Calculated properties

Within r2SCAN+U, monoclinic Ca2MnSbO6 in P21/m, monoclinic is found to have an O 2p orbital occupancy per atom of 5.2 and a centroid of the occupied O 2p PDOS (E_VBM = 0) of -2.83 eV.
TiO2(B) in C2/m, monoclinic was studied in r2SCAN, where its Ti 3d orbital occupancy per atom equals 1.9, its centroid of the occupied Ti 3d PDOS (E_VBM = 0) equals -2.97 eV, its O 2p orbital occupancy per atom equals 4.9 and its centroid of the occupied O 2p PDOS (E_VBM = 0) equals -2.17 eV.
Within r2SCAN+rVV10, RbAl(NH2)4 in P4/n is found to have a Rb 4p orbital occupancy per atom of 6.0, a centroid of the occupied Rb 4p PDOS (E_VBM = 0) of -10.33 eV, an Al 3p orbital occupancy per atom of 1.0, a centroid of the occupied Al 3p PDOS (E_VBM = 0) of -3.55 eV, a N 2p orbital occupancy per atom of 4.5 and a centroid of the occupied N 2p PDOS (E_VBM = 0) of -3.39 eV.
Within r2SCAN, orthorhombic CuAgIn2 in Amm2, orthorhombic is found to have a Cu 3d orbital occupancy per atom of 9.8, a centroid of the occupied Cu 3d PDOS (EF = 0) of -3.01 eV, an Ag 4d orbital occupancy per atom of 9.7, a centroid of the occupied Ag 4d PDOS (EF = 0) of -5.56 eV, an In 5s orbital occupancy per atom of 1.3 and a centroid of the occupied In 5s PDOS (EF = 0) of -5.19 eV.
Within r2SCAN, orthorhombic Sr3IrZn2 in Pnma, orthorhombic is found to have an Ir 5d orbital occupancy per atom of 8.8, a centroid of the occupied Ir 5d PDOS (EF = 0) of -2.15 eV, a Zn 3d orbital occupancy per atom of 10 and a centroid of the occupied Zn 3d PDOS (EF = 0) of -7.35 eV.
Within r2SCAN+rVV10, monoclinic TlAgYCl5 in C2/c, monoclinic is found to have a Tl 6s orbital occupancy per atom of 2.0, a centroid of the occupied Tl 6s PDOS (E_VBM = 0) of -3.22 eV, a Tl 6p orbital occupancy per atom of 0.7, an Ag 4d orbital occupancy per atom of 9.9, a centroid of the occupied Ag 4d PDOS (E_VBM = 0) of -1.68 eV and an Y 4d orbital occupancy per atom of 1.6.
Within r2SCAN, triclinic ordered K0.5Li0.5BiF4 in P-1, triclinic is found to have a F 2p orbital occupancy per atom of 5.7 and a centroid of the occupied F 2p PDOS (E_VBM = 0) of -2.36 eV.
Within r2SCAN, V6FeIn in Pm-3 is found to have a V 3d orbital occupancy per atom of 4.0, a centroid of the occupied V 3d PDOS (EF = 0) of -1.63 eV, a Fe 3d orbital occupancy per atom of 6.7, a centroid of the occupied Fe 3d PDOS (EF = 0) of -2.63 eV, an In 5s orbital occupancy per atom of 1.2 and a centroid of the occupied In 5s PDOS (EF = 0) of -7.03 eV.
Within r2SCAN, tetragonal SrAg3In4 in P4/mmm, tetragonal is found to have an Ag 4d orbital occupancy per atom of 9.8, a centroid of the occupied Ag 4d PDOS (EF = 0) of -5.21 eV, an In 5s orbital occupancy per atom of 1.3, a centroid of the occupied In 5s PDOS (EF = 0) of -5.36 eV, an In 5p orbital occupancy per atom of 2.2 and a centroid of the occupied In 5p PDOS (EF = 0) of -2.93 eV.
Within r2SCAN, Ir2ZnGe in P4/mmm is found to have an Ir 5d orbital occupancy per atom of 8.2, a centroid of the occupied Ir 5d PDOS (EF = 0) of -3.67 eV, a Zn 3d orbital occupancy per atom of 10, a centroid of the occupied Zn 3d PDOS (EF = 0) of -7.79 eV, a Ge 4s orbital occupancy per atom of 1.4 and a centroid of the occupied Ge 4s PDOS (EF = 0) of -10.64 eV.
Within r2SCAN, TaNbGaC in P-3m1 is found to have a Ga 4p orbital occupancy per atom of 2.2, a centroid of the occupied Ga 4p PDOS (EF = 0) of -3.28 eV, a C 2p orbital occupancy per atom of 3.2 and a centroid of the occupied C 2p PDOS (EF = 0) of -5.08 eV.
Within r2SCAN+rVV10, monoclinic BaNi2 in P21/m, monoclinic is found to have a Ba 5p orbital occupancy per atom of 6.0, a centroid of the occupied Ba 5p PDOS (EF = 0) of -14.15 eV, a Ni 3d orbital occupancy per atom of 8.9 and a centroid of the occupied Ni 3d PDOS (EF = 0) of -1.87 eV.
hexagonal PuIrSn in P-62m, hexagonal was studied in r2SCAN, where its Sn 5s orbital occupancy per atom equals 1.2, its centroid of the occupied Sn 5s PDOS (EF = 0) equals -7.84 eV, its Sn 5p orbital occupancy per atom equals 2.5 and its centroid of the occupied Sn 5p PDOS (EF = 0) equals -3.15 eV.
Within r2SCAN, cubic GaCr5Se8 in F-43m, cubic is found to have a Ga 4s orbital occupancy per atom of 1.1, a centroid of the occupied Ga 4s PDOS (EF = 0) of -8.02 eV, a Ga 4p orbital occupancy per atom of 1.7, a Cr 3d orbital occupancy per atom of 4.7, a centroid of the occupied Cr 3d PDOS (EF = 0) of -2.36 eV and a Se 4p orbital occupancy per atom of 4.6.
monoclinic AgSb3S6 in P21/m, monoclinic was studied in r2SCAN, where its Ag 4d orbital occupancy per atom equals 9.7, its centroid of the occupied Ag 4d PDOS (EF = 0) equals -3.55 eV, its Sb 5s orbital occupancy per atom equals 1.8, its centroid of the occupied Sb 5s PDOS (EF = 0) equals -8.92 eV, its Sb 5p orbital occupancy per atom equals 2.4 and its S 3p orbital occupancy per atom equals 4.6.
tetragonal CaPd6Bi in P4/mmm, tetragonal was studied in r2SCAN, where its Pd 4d orbital occupancy per atom equals 9.4, its centroid of the occupied Pd 4d PDOS (EF = 0) equals -2.59 eV, its Bi 6s orbital occupancy per atom equals 1.7, its centroid of the occupied Bi 6s PDOS (EF = 0) equals -11.34 eV, its Bi 6p orbital occupancy per atom equals 2.9 and its centroid of the occupied Bi 6p PDOS (EF = 0) equals -4.75 eV.
tetragonal LiFePuO6 in P42nm, tetragonal was studied in r2SCAN+U, where its Fe 3d orbital occupancy per atom equals 5.6, its centroid of the occupied Fe 3d PDOS (E_VBM = 0) equals -5.46 eV, its Pu 6d orbital occupancy per atom equals 1.6, its centroid of the occupied Pu 6d PDOS (E_VBM = 0) equals -3.77 eV, its Pu 5f orbital occupancy per atom equals 4.7 and its centroid of the occupied Pu 5f PDOS (E_VBM = 0) equals -2.19 eV.
Within r2SCAN+rVV10, monoclinic Cs2Sc2HfTe6 in C2/m, monoclinic is found to have a Cs 5p orbital occupancy per atom of 6.0, a centroid of the occupied Cs 5p PDOS (E_VBM = 0) of -9.34 eV, a Sc 3d orbital occupancy per atom of 1.7, a Hf 5d orbital occupancy per atom of 2.7, a Te 5s orbital occupancy per atom of 1.8 and a centroid of the occupied Te 5s PDOS (E_VBM = 0) of -10.85 eV.
rhombohedral Zn2MnAl3S8 in R-3m, rhombohedral was studied in r2SCAN, where its Zn 3d orbital occupancy per atom equals 10, its centroid of the occupied Zn 3d PDOS (EF = 0) equals -7.38 eV, its Mn 3d orbital occupancy per atom equals 5.2, its centroid of the occupied Mn 3d PDOS (EF = 0) equals -3.72 eV, its Al 3p orbital occupancy per atom equals 1.7 and its S 3p orbital occupancy per atom equals 4.9.
tetragonal V4Ru5Ga in P4/mmm, tetragonal was studied in r2SCAN, where its Ga 4p orbital occupancy per atom equals 2.2 and its centroid of the occupied Ga 4p PDOS (EF = 0) equals -4.40 eV.
cubic LaAg3Ti4O12 in Im-3, cubic was studied in r2SCAN, where its Ag 4d orbital occupancy per atom equals 9.5, its centroid of the occupied Ag 4d PDOS (EF = 0) equals -3.17 eV, its La 5d orbital occupancy per atom equals 1.1, its centroid of the occupied La 5d PDOS (EF = 0) equals -4.07 eV, its La 4f orbital occupancy per atom equals 0.2 and its centroid of the occupied La 4f PDOS (EF = 0) equals -2.90 eV.
Within r2SCAN, Sc2ZrCu4Ge4 in Immm is found to have a Ge 4s orbital occupancy per atom of 1.4, a centroid of the occupied Ge 4s PDOS (EF = 0) of -9.61 eV, a Ge 4p orbital occupancy per atom of 3.4 and a centroid of the occupied Ge 4p PDOS (EF = 0) of -3.65 eV.
TlBa2Cr2F11 in I4/mmm was studied in r2SCAN+U, where its Tl 6s orbital occupancy per atom equals 2.0, its centroid of the occupied Tl 6s PDOS (E_VBM = 0) equals -2.42 eV, its Tl 6p orbital occupancy per atom equals 0.3, its centroid of the occupied Tl 6p PDOS (E_VBM = 0) equals -3.66 eV, its Ba 5p orbital occupancy per atom equals 5.9 and its centroid of the occupied Ba 5p PDOS (E_VBM = 0) equals -10.49 eV.
tetragonal LaPd4Al8 in I4/mmm, tetragonal was studied in r2SCAN, where its La 5d orbital occupancy per atom equals 2.5, its centroid of the occupied La 5d PDOS (EF = 0) equals -2.64 eV, its La 4f orbital occupancy per atom equals 0.2, its centroid of the occupied La 4f PDOS (EF = 0) equals -2.24 eV, its Pd 4d orbital occupancy per atom equals 9.3 and its centroid of the occupied Pd 4d PDOS (EF = 0) equals -4.13 eV.
monoclinic Ag3ZnGa in C2/m, monoclinic was studied in r2SCAN, where its Ag 4d orbital occupancy per atom equals 9.8, its centroid of the occupied Ag 4d PDOS (EF = 0) equals -5.02 eV, its Zn 3d orbital occupancy per atom equals 10, its centroid of the occupied Zn 3d PDOS (EF = 0) equals -7.68 eV, its Ga 4s orbital occupancy per atom equals 1.3 and its centroid of the occupied Ga 4s PDOS (EF = 0) equals -6.50 eV.
Within r2SCAN+rVV10, monoclinic C4H10O3S in P21/c, monoclinic is found to have a S 3p orbital occupancy per atom of 2.8 and a centroid of the occupied S 3p PDOS (E_VBM = 0) of -4.33 eV.
Within r2SCAN, tetragonal MgRuGa5 in P4/mmm, tetragonal is found to have a Ru 4d orbital occupancy per atom of 7.6, a centroid of the occupied Ru 4d PDOS (EF = 0) of -2.30 eV, a Ga 4s orbital occupancy per atom of 1.1, a centroid of the occupied Ga 4s PDOS (EF = 0) of -6.42 eV, a Ga 4p orbital occupancy per atom of 2.1 and a centroid of the occupied Ga 4p PDOS (EF = 0) of -3.78 eV.
Within r2SCAN, hexagonal Sc3SbN2 in P63/mmc, hexagonal is found to have a Sc 3d orbital occupancy per atom of 1.7, a centroid of the occupied Sc 3d PDOS (EF = 0) of -3.35 eV, a Sb 5s orbital occupancy per atom of 1.6, a centroid of the occupied Sb 5s PDOS (EF = 0) of -10.21 eV, a Sb 5p orbital occupancy per atom of 3.6 and a centroid of the occupied Sb 5p PDOS (EF = 0) of -3.82 eV.
Within r2SCAN, Sc4Ir2Zn in R-3m is found to have a Sc 3d orbital occupancy per atom of 1.9, a centroid of the occupied Sc 3d PDOS (EF = 0) of -2.13 eV, an Ir 5d orbital occupancy per atom of 8.2, a centroid of the occupied Ir 5d PDOS (EF = 0) of -2.91 eV, a Zn 3d orbital occupancy per atom of 9.9 and a centroid of the occupied Zn 3d PDOS (EF = 0) of -7.46 eV.
triclinic C9H8ClNO3 in P-1, triclinic was studied in r2SCAN+rVV10, where its N 2p orbital occupancy per atom equals 3.2, its centroid of the occupied N 2p PDOS (E_VBM = 0) equals -3.99 eV, its Cl 3p orbital occupancy per atom equals 5.1 and its centroid of the occupied Cl 3p PDOS (E_VBM = 0) equals -3.26 eV.
Within r2SCAN+rVV10, rhombohedral Ag2Te3 in R-3m, rhombohedral is found to have an Ag 4d orbital occupancy per atom of 9.8, a centroid of the occupied Ag 4d PDOS (EF = 0) of -4.84 eV, a Te 5s orbital occupancy per atom of 1.9, a centroid of the occupied Te 5s PDOS (EF = 0) of -11.53 eV, a Te 5p orbital occupancy per atom of 4.3 and a centroid of the occupied Te 5p PDOS (EF = 0) of -3.16 eV.
Within r2SCAN, triclinic KSnF3 in P-1, triclinic is found to have a F 2p orbital occupancy per atom of 5.7 and a centroid of the occupied F 2p PDOS (E_VBM = 0) of -3.85 eV.